DFT results

Within HSE06+D3(BJ), WMo2SnSe8 in P3m1 is found to have a cell volume per atom of 20 Å3/atom.

RbPbInBr6 in P-31c, #163 was studied in r2SCAN+rVV10, where its mean Rb Bader volume equals 29.5 Å3, its mean Pb Bader volume equals 25.9 Å3, its mean In Bader volume equals 15.2 Å3 and its mean Br Bader volume equals 42.3 Å3.